Calculated properties

| Formula | Symmetry | Case | Theory | Result |
|---|---|---|---|---|
| V₃Cr₂Au | P4/mmm | - | r2SCAN | energy above hull 86 meV/atom; cohesive energy 4.06 eV/atom; states at Fermi level 0.79 per eV per atom; unenhanced Sommerfeld coefficient 11.22 mJ/(mol K²); density 9.02 g/cm³; formation energy with spin-orbit coupling -0.009 eV/atom |
| MnB4 | Pnnm | +0.75% uniaxial strain along [100] | PBEsol+DMFT | electronic heat capacity coefficient γ 8.855 mJ/(mol K²) |